Computed values

crystal & symmetry & theory & result \\
\hline
Ba$_{2}$Bi$_{2}$O$_{7}$ & C2/m & SevenNet-0 (machine-learned potential) & unit cell volume 496.1 Å³; number of formula units Z 2; volume per atom 22.55 Å³ \\
RaAg$_{2}$GeS$_{4}$ & I$\bar{4}$2m & r2SCAN+rVV10 & unit cell volume 383.4 Å³; number of atoms in the cell 16 \\
Ga2Ge4O11 & P-1 & rev-vdW-DF2 & conventional cell volume 247.1 Å³; number of formula units Z 1 \\
Be & P6$_{3}$/mmc & RPBE & unit cell volume (2 atoms) 16.43 Å³ \\